Computed values

Formula, Space group, Case, Theory, Remark, Result
C₁₃H₁₂N₂O₂, No. 9, -, r2SCAN+rVV10, -, electron density-of-states effective mass 15 mₑ; Nc at 300 K 1.5e+21 per cm³; energy offset of the second conduction band from the first 0.00 eV; effective mass of a hole (m*h) 11 mₑ; mh* (DOS) 12 mₑ; effective valence band density of states (300 K) 1e+21 per cm³
BKO₂, No. 167, p-type conduction, r2SCAN+SOC, -, Seebeck coefficient α for a doping density of 1e+18/cm³ at 600 K 747 μV K⁻¹; Seebeck coefficient α for a doping density of 1e+19/cm³ at 600 K 548 μV K⁻¹; Seebeck coefficient α for a doping density of 1e+20/cm³ at 600 K 351 μV K⁻¹; Seebeck coefficient α for a doping density of 1e+21/cm³ at 600 K 160 μV K⁻¹
Mo0.5W0.5S2 on HfS2, -, -, r2SCAN+rVV10 with HSE06 band edges, this method failed a lab check: barrier for holes, ΔEv (bottom layer relative to the top layer) -0.798 eV
"Ga₀.₁₂₅In₀.₈₇₅P/InP heterojunction, strained to InP (001)", -, -, HSE06+SOC, -, ΔEc (second layer relative to the first layer) -0.008 eV; ΔEv (first layer relative to the second layer) 0.047 eV; calculated band gap of the first layer 1.345 eV; calculated band gap of the second layer 1.384 eV
Pt2Te, Cmcm, -, r2SCAN+rVV10, -, mean Bader effective charge QB of Pt -0.21 e; mean Bader effective charge QB of Te 0.43 e
AsSY, No. 129, -, r2SCAN, -, Fermi-level DOS projected onto Y 4d orbitals (per eV per Y atom) 0.020; Fermi-level DOS projected onto As 4s orbitals (per eV per As atom) 0.027; Fermi-level DOS projected onto As 4p orbitals (per eV per As atom) 0.14; Fermi-level DOS projected onto S 3p orbitals (per eV per S atom) 0.008
Bi₃CrO₇, No. 20, -, HSE06, -, largest unsigned sphere-projected magnetic moment among chromium sites 2.17 μB; largest unsigned sphere-projected magnetic moment among oxygen sites 0.27 μB
NdRh3C, Pm-3m, -, r2SCAN+SOC, "The undoped crystal's own electrons and holes change the coefficient by 10 μV/K or more up to 10²¹ per cm³ at 300 K, up to 10²¹ at 600 K and up to 10²¹ at 900 K, and the second set's often at heavier doping and lower temperature too. Those values, of which some even have their sign reversed, hang on the overlap, and on giving electrons and holes the same relaxation time. r2SCAN can close a real gap. In the DFT code and without spin-orbit coupling, HSE06 gives these bands no gap", intrinsic thermopower at 300 K -7 μV K⁻¹; intrinsic thermopower at 600 K -12 μV K⁻¹; intrinsic thermopower at 900 K -13 μV K⁻¹
AmK₅O₆, No. 12, -, r2SCAN, -, dNN(Am–O) 2.00 angstrom; dNN(K–O) 2.62 angstrom
MnCr2NbO8, Cmmm, -, r2SCAN+U shifted to the HSE06 gap, -, refractive index na at 589 nm 2.94; index of refraction along b at a wavelength of 589 nm 2.53; real part of the refractive index for E ∥ c at 589 nm 1.87
Al₃Pu₂Si₄, No. 64, -, r2SCAN, -, atomic volume 18.0 Å^3/atom
CrGeMnO₆, No. 102, -, r2SCAN+U, -, Mn 3d orbital occupancy per atom 4.8; band center ε_3d − E_VBM of occupied Mn states -4.35 eV; Cr 3d orbital occupancy per atom 3.9; band center ε_3d − E_VBM of occupied Cr states -3.13 eV; Ge 4s orbital occupancy per atom 0.6; band center ε_4s − E_VBM of occupied Ge states -8.14 eV
Cr₄Fe₈Y, No. 139, -, r2SCAN, -, E_f 0.19 eV/atom
Si→Sb substitution at the Ti₅Si₃(10-11)/Si(001) junction interface, -, 0.56×10¹⁴ per cm², r2SCAN, the contact is strongly strained; an idealized interface; this method failed its lab check, dopant segregation energy (interface minus Si bulk) -0.60 eV; segregation energy from bulk Ti₅Si₃ -0.48 eV
At₃Ba₆BiSe₂, No. 12, -, r2SCAN+rVV10, -, product of resistivity and electron mean free path along the least favourable axis 39.8 ×10⁻¹⁶ Ω m²
Al₂Ni₂Se₅, No. 164, -, r2SCAN+rVV10, -, band gap pressure coefficient -41.4 meV/GPa; calculated volumetric deformation potential of the energy gap 1.68 eV; calculated change in the smallest direct energy gap per unit volumetric strain 0.62 eV; volume scaling exponent of the magnetic moment 0.22; bulk modulus 40.6 GPa
Mg5AuIn4, P4/mmm, -, r2SCAN, -, bulk modulus 51 GPa
Ir(001)/Nb₂O₅(110), -, -, r2SCAN+rVV10, -, interface spacing 2.03 angstrom
H₃KO₂, No. 14, "neutral oxygen monovacancy (3-fold site), 24-atom cell", HSE06, -, calculated maximum gap around the Fermi energy 5.514 eV; calculated HOMO-LUMO energy gap ΔEHL 5.514 eV
BaMg(CO3)2, R-3m, -, r2SCAN, -, mean Bader effective charge QB of Ba 1.69 e; mean Bader effective charge QB of Mg 1.79 e; mean Bader effective charge QB of C 2.38 e; mean Bader effective charge QB of O -1.37 e
BiCu₃FeO₁₂Sr₃Y₂, No. 38, -, r2SCAN+U shifted to the HSE06 gap, -, refractive index na at 589 nm 2.49; index of refraction along b at a wavelength of 589 nm 2.49; real part of the refractive index for E ∥ c at 589 nm 2.08
TaNi₃(010) covered by Cu₁₅Si₄(100), -, -, r2SCAN+rVV10, -, work of interfacial separation 4.25 J/m^2; shortest interatomic distance across the interface 2.20 angstrom; contact potential difference (CPD) -0.0317 eV
Ni₃S₈, No. 148, -, r2SCAN+rVV10, -, maximum magnetic moment on an individual atom 1.09 μB; volume magnetization μ0M 0.07 T; magnitude of the spin polarisation P at the Fermi energy 27 %; energy of the lowest non-ferromagnetic order relative to the ferromagnetic state -26 meV per magnetic atom
Ba₃NiO₄, No. 167, -, PBEsol, doubtful, effective mass of electrons 2.91 mₑ